We ran MACE-MPA-0+D3(BJ) (machine-learned potential) on SnSiO4 (F-43m) and found that its conventional cell volume (24 atoms) is 546.8 Å³.
When WSe3 (P-421m) is calculated with SCAN, the unit cell volume is 612.0 Å³ and the number of formula units Z is 4.
When InPdSn (Ima2) is calculated with r²SCAN+rVV10, the unit cell volume is 242.7 Å³ and the number of formula units Z is 4.
When AlHf$_{2}$ (I4/mcm) is calculated with DFT-HSE06, the unit cell volume (Z = 4) is 246.1 Å³.
When EuI$_{6}$Rb$_{4}$ (R$\bar{3}$c) is calculated with r²SCAN+rVV10, the conventional cell volume (hexagonal axes) is 3020 Å³ and the number of formula units Z is 6.
We ran DFT-PBEsol on PbBiSbTe4 (I-4m2) and found that its cell volume V (Z = 2) is 484.5 Å³.
When ordered AlCuSTe$_{0.5}$Se$_{0.5}$ (Cm) is calculated with DFT-HSE06, the conventional cell volume (16 atoms) is 314.7 Å³ and the volume per atom is 19.67 Å³.
We ran DFT-PBEsol on Al$_{3}$Ni$_{3}$TiW (R3m) and found that its cell volume (hexagonal axes) is 314.9 Å³ and its number of formula units Z is 3.